Crystal	Symmetry	Case	Theory	Result	experiment
trigonal Tl₃V₅O₁₄	P31m, #157	holes	r²SCAN+SOC	Seebeck coefficient at 300 K (doping 1e+18 per cm³) 704 μV/K; Seebeck coefficient at 300 K (doping 1e+19 per cm³) 505 μV/K; Seebeck coefficient at 300 K (doping 1e+20 per cm³) 306 μV/K; Seebeck coefficient at 300 K (doping 1e+21 per cm³) 108 μV/K	-
tetragonal CaMg₄Si₂	P4₂/mnm, #136	-	r2SCAN meta-GGA	absorption of a small sphere in water (400 to 700 nm) 12 μm²/μm³; absorption of a small sphere in water (700 to 1350 nm) 4.4 μm²/μm³	-
rhombohedral CsDyS₂	R3̄m, #166	holes	HSE06 hybrid DFT	Seebeck coefficient at 900 K (doping 1e+18 per cm³) 750 μV/K; Seebeck coefficient at 900 K (doping 1e+19 per cm³) 552 μV/K; Seebeck coefficient at 900 K (doping 1e+20 per cm³) 356 μV/K; Seebeck coefficient at 900 K (doping 1e+21 per cm³) 183 μV/K	-
monoclinic TiNiPd₃	C2/m, #12	-	r2SCAN meta-GGA	plasma frequency 3.41 eV; rms Fermi velocity 3.46 ×10⁵ m/s; resistivity times mean free path 16.4 ×10⁻¹⁶ Ω m²; lowest plasma frequency 3.01 eV; highest plasma frequency 3.86 eV; resistivity times mean free path along best axis 13.6 ×10⁻¹⁶ Ω m²	-
monoclinic TiPd₈Cu₂	C2/m, #12	-	r2SCAN meta-GGA	states at the Fermi level per eV per atom of its element (Ti 3d) 0.35; states at the Fermi level per eV per atom of its element (Pd 4d) 0.48; states at the Fermi level per eV per atom of its element (Cu 3d) 0.14	-
orthorhombic AgCd₂AlSe₄	Fmm2, #42	-	HSE12	calculated band gap 2.16 eV	-
trigonal FrRb₂I₃	P3̄m1, #164	-	r²SCAN+rVV10	nearest neighbours (Rb–I) 3.66 Å; nearest neighbours (Fr–I) 3.88 Å	-
monoclinic SrMg₉Ga₃	C2/m, #12	-	r2SCAN meta-GGA	resistivity times mean free path along worst axis 20.2 ×10⁻¹⁶ Ω m²	-
Fe14CoRu	Cmmm	-	r²SCAN+SOC	orbital moments (spins along a, Co) 0.067 μB; orbital moments (spins along b, Co) 0.066 μB	-
wolframite-type gallium tantalate	-	silicon dopant on a gallium site (Si_{Ga})	r²SCAN with HSE06 band edges	emission width at 300 K (hole capture at charge 0) 0.69 eV	-
orthorhombic Hf₂TaRh₅	Pbam, #55	-	r2SCAN meta-GGA	field gradient Vzz (Hf) -3.24 ×10²¹ V/m²; field gradient's asymmetry (Hf) 0.28; quadrupole coupling size (Hf) 264 MHz; highest NQR line (Hf) 56.1 MHz; field gradient Vzz (Ta) 14.9 ×10²¹ V/m²; field gradient's asymmetry (Ta) 0.43	-
SeO₂(100)/SrCaSi(001)	-	-	r²SCAN+rVV10 with HSE06 band edges	valence offset (film less substrate) -2.53 eV; conduction offset (film less substrate) 1.64 eV	-
LaAu3Si2	C2/m	-	r2SCAN meta-GGA	calculated band gap 0.00 eV	-
hexagonal lithium fluoride	P6₃/mmc, #194	-	diffusion Monte Carlo on cohesion (with LDA's fixed nodes)	cohesive energy by diffusion Monte Carlo 4.44 eV per atom	LiF (Fm-3m): cohesive energy 850 kJ/mol
orthorhombic ordered Sb₂Se₁.₅S₁.₅	Pmc2₁, #26	sulfur self-interstitial (Sᵢ)	r²SCAN+rVV10, against HSE06's band edges	defect's acceptor level, above the valence-band top 0.94 eV; defect's deepest level, from the nearer band edge 0.55 eV	-
tetragonal Au₄Sn₂GeBi	I4/mmm, #139	-	r2SCAN meta-GGA	volume 22.8 Å³ per atom	-